Computed values

Within r²SCAN, FeCuZn$_4$ (Cmmm, No. 65) is found to have a real part of the relative permittivity at 633 nm of -0.72 and an ε″(633 nm) of 23. CuGa2AsSe2 (I-4m2) was studied in r²SCAN, where its Cu-projected mean phonon frequency equals 121 cm-1, its Ga-projected mean phonon frequency equals 173 cm-1, its As-projected mean phonon frequency equals 190 cm-1 and its Se-projected mean phonon frequency equals 161 cm-1. Mg$_2$InMoO$_6$ (P1, No. 1) (at T = 300 K) was studied in r2SCAN+U, where its κ$_{lat}$ (a axis) equals 6.4 W/(m·K), its phonon thermal conductivity along b equals 6.5 W/(m·K) and its c-axis lattice thermal conductivity equals 6.5 W/(m·K). strontium fluorapatite (Sr$_5$(PO$_4$)$_3$F) was studied in r²SCAN, where its m*$_{DOS}$,e equals 0.49 m0, its hole density-of-states effective mass equals 13.12 m0, its smallest splitting between the lowest and next conduction bands near the conduction band minimum equals 1.15 eV, its minimum directional electron effective mass equals 0.49 m0, its largest principal value of the conduction-band effective mass tensor equals 0.50 m0 and its energy separation between the CBM and the opposite-spin conduction band edge equals 0.00 eV. NaMg$_5$Ni$_2$O$_8$ (Immm, No. 71) (double counting: fixed, bands: r2scan, kelvin: 600) was studied in r2SCAN+DMFT at 600 K with a fixed double counting, where its DMFT magnetic-ion character of the band-edge states (lesser of the two edge values, 0 if there is no gap or a broad band defines it) equals 0.00 %. Yb$_2$FeSbO$_7$ (Imma, No. 74) was studied in r2SCAN+U, where its nearest-neighbour Sb–O distance equals 1.96 Å, its nearest-neighbour Fe–O distance equals 2.00 Å and its nearest-neighbour Yb–O distance equals 2.17 Å. Within r2SCAN+U, Zn$_3$MnO$_4$ (Pmn2$_1$, No. 31) is found to have an energy above the hull (EAH) of 12 meV per atom and a mass density of 5.35 g/cm3. Ba$_2$La$_4$Ti$_5$O$_{18}$ (R3m, No. 160) was studied in r²SCAN, where its atomic volume equals 12 A^3/atom. Within r²SCAN, CaTiGe2O7 (C2) is found to have an atomic volume of 12 A^3/atom. The (010) face of ZnInGeAs$_3$ (Cm, No. 8) (thickness t = 6.1 Å) was studied in r2SCAN+D3(BJ)-ATM, where its surface IP equals 5.1 eV. The (110) face of Ba$_9$La$_2$S$_{12}$ (C2/m, No. 12) (S termination above Ba, S, Ba, S and Ba) was studied in r2SCAN+rVV10, where its outward shift δz of outer S atoms with respect to mid-slab equals -0.30 Å. Within HSE06, Ce$_3$Re$_2$N$_6$ (I4/mmm, No. 139) is found to have a maximum absolute local magnetic moment on Ce (atomic-sphere integration) of 0.90 Bohr magnetons. Within r²SCAN, Ta$_3$MnFe$_8$ (R3m, No. 160) is found to have a Ta 5d partial density of states at the Fermi level per eV per Ta atom of 0.76, a Mn 3d partial density of states at the Fermi level per eV per Mn atom of 0.18 and a Fe 3d partial density of states at the Fermi level per eV per Fe atom of 0.43. Within r2SCAN+U, RbTiP$_2$O$_7$ (P2$_1$/c, No. 14) is found to have an electron effective mass m* of 8.70 m0. BaAg2ZnF8 (P-1) was studied in r²SCAN, where its shear modulus G equals 19.6 GPa, its modulus of elasticity equals 52.0 GPa, its negative ratio of transverse to axial strain equals 0.32, its mass density equals 5.18 g/cm3, its inverse volume compressibility equals 44.5 GPa and its A$_U$ equals 1.9. SrAgCrSe$_3$ (P2$_1$/m, No. 11) was studied in r²SCAN, where its effective valence band density of states (300 K) equals 2.4e+19 cm⁻³, its separation of the two highest valence bands in the VBM spin channel equals 0.34 eV and its splitting between the highest spin-up and highest spin-down valence states equals 0.05 eV.